Simulation summary

[DFT-HSE06] tetragonal Na2Fe2OSe2 (space group I4/mmm): calculated band gap = 2.61 eV
[DFT-HSE06] trigonal HgAsP (space group P3m1) (remark: doubtful: the gap is so narrow that the bands may be crossed or inverted): calculated band gap = 0.13 eV
[DFT-HSE06] rhombohedral YSb3Te6 (space group R-3m): calculated band gap = 1.07 eV
[DFT-HSE06] Sn6TeSe3S2 (space group C2/m): calculated band gap = 0.00 eV
[DFT-PBEsol] trigonal BeCd2Te3 (space group P3m1), -2.4% biaxial strain in the (0001) plane: calculated band gap = 0.89 eV
[RPBE] monoclinic Ca4LaO(BO3)3 (space group Cm): calculated band gap = 4.37 eV
[r²SCAN0] InAlPSb (space group Pmm2), -2% biaxial strain in the (001) plane: calculated band gap = 1.71 eV
[DFT-r2SCAN] tetragonal UFe2Si2 (space group I4/mmm): calculated band gap = 0.00 eV; vs experiment: band gap = 0 eV (ThCr2Si2 type, a metal, no gap)
[DFT-HSE06] Cs2MnCl4 (space group P21/m): calculated band gap = 5.35 eV
[HSE12] monoclinic La6As2PSb3 (space group C2/m): calculated band gap = 0.00 eV
[EV93] monoclinic Cr2Ta2C3 (space group C2/m): calculated band gap = 0.00 eV
[DFT-HSE06] tetragonal YScInN3 (space group I4mm): calculated band gap = 1.74 eV
[DFT-HSE06] tetragonal Ag2Pd2SbAs (space group P4mm): calculated band gap = 0.00 eV
[DFT-HSE06] trigonal RbErCdBr6 (space group P-31c) (remark: 4f levels left out): calculated band gap = 4.69 eV
[G0W0 with spin-orbit coupling] cubic La3Au3Bi4 (space group I-43d): calculated band gap = 0.46 eV
[DFT-PBEsol] tetragonal LiSrN (space group P42/mmc): calculated band gap = 0.24 eV
[DFT-r2SCAN] tetragonal TiTaAu (space group P4/nmm): calculated band gap = 0.00 eV
[DFT-HSE06] rhombohedral P4Te3 (space group R-3m) (remark: doubtful: it relaxed to a cell whose proportions differ from the given one's by over 8%): calculated band gap = 0.00 eV
[DFT-r2SCAN] tetragonal Zr4GeAs (space group P4/mcc): calculated band gap = 0.00 eV
[DFT-HSE06] rhombohedral K3SmBr6 (space group R3) (remark: 4f levels left out): calculated band gap = 5.81 eV
[DFT-HSE06] monoclinic ordered AgTe0.5S1.5 (space group Cc): calculated band gap = 2.27 eV
[mBEEF] cubic MgCu2Sn (space group Fm-3m): calculated band gap = 0.00 eV
[DFT-HSE06] monoclinic Cu2BeSiS3Se (space group Cm): calculated band gap = 2.40 eV
[DFT-r2SCAN] cubic HgCr4Se8 (space group F-43m): calculated band gap = 0.00 eV